r²SCAN run on YIrIn (C2/m, no. 12) finished: mass per unit volume = 9.871 g cm⁻³, average nearest-neighbor distance = 2.710 Å, a = 11.17 Å, unit-cell parameter b = 4.624 Å, c-axis lattice parameter = 5.241 Å, lattice angle β of the conventional cell = 100.3 deg
GGA-PBEsol run on BeHgCdO3 (Imm2, no. 44) finished: calculated band gap E_g = 0.00 eV
r2SCAN+rVV10 run on Y4AuTe2S (P2/m, no. 10) finished: lightness in the CIE L*a*b* color space = 61, a* value = 1, b* = 2, chroma (C*_ab) = 2
r2SCAN+rVV10 run on Ga3Al2O6(AsO4) (R-3) finished: energy of the next band above the CBM at the same k-point, relative to the CBM = 1.18 eV, minimum splitting between the top two valence bands near the VBM = 0.45 eV, hole effective mass in the lightest direction = 4.21 m0, splitting between the spin-up and spin-down valence band maxima = 0.00 eV, VB1–VB2 splitting at the VBM = 0.88 eV
r2SCAN+U run on Ni2HfSnO6 (R3, no. 146) finished: C15 = -1.6 GPa
r²SCAN run on Rb2Cd(SeO3)2 (R-3m, no. 166), T = 300 K finished: median phonon MFP for thermal transport = 7.9 nm, median v_g (heat carriers) = 2.0 km s⁻¹, median heat-carrier lifetime = 3.8 ps
r2SCAN with hybrid band edges run on amorphous Ta0.9Hf0.1O2.45 on Si3Ge (remark: a learned potential made the glass; this method failed its lab check) finished: electron injection barrier = 0.896 eV, hole injection barrier = 3.814 eV
HSE run on Cs2KTbF6 (I4/m, no. 87) (remark: 4f levels left out) finished: calculated band gap E_g = 8.71 eV
r²SCAN run on Fe3Pd4Cu (I4/mmm, no. 139) finished: density of states at the Fermi energy = 0.59 per eV per atom
r²SCAN run on Ca2TaWN5 (Cmc2_1, no. 36) finished: mean Bader charge on calcium atoms = 1.52 e, mean Bader charge on tantalum atoms = 2.47 e, mean Bader charge on tungsten atoms = 2.46 e, mean Bader charge on nitrogen atoms = -1.60 e
r2SCAN+rVV10 shifted to the HSE06 gap run on C5H12ClNO (P2_1/c, no. 14) finished: 589 nm refractive index along an indicatrix axis inclined at 11° to a = 1.62, index of refraction at 589 nm for light polarized 18° from the c-axis = 1.64, refractive index at 589 nm for light polarized along b = 1.65
r²SCAN run on RuSi1−xHfx (x = 0.5) (Pm-3m, no. 221), chemically disordered alloy finished: energy of mixing = 7.7 meV atom⁻¹, interaction parameter of mixing Ω_mix = 0.061 eV per shared site, mass per unit volume = 11.63 g cm⁻³, relative volume of mixing ΔV_mix/V_Vegard = 0.7 %
HSE run on TaNiRh (C2, no. 5) (remark: doubtful) finished: cell volume per atom = 14.0 Å3/atom
r²SCAN run on ScHf2NbCo8 (R3m, no. 160) finished: max. atomic moment = 1.42 Bohr magnetons, J_s = 0.62 T, absolute spin polarisation at the Fermi level = 18 %, energy advantage of parallel spin alignment over the best alternative arrangement = 11 meV per magnetic atom
r2SCAN+rVV10 run on Sc5AsTe5 (C2/m, no. 12) finished: mass per unit volume = 5.42 g cm⁻³, energy relative to competing phases = 45 meV atom⁻¹, E_coh per atom = 4.76 eV per atom, density of states at the Fermi energy = 0.44 per eV per atom
r²SCAN run on CdPd3O4 (Pm-3n, no. 223), neutral native Cd interstitial (Cd_i), 32-site supercell, all Δμ = 0 relative to the elemental phases (remark: doubtful) finished: E_f = 4.57 eV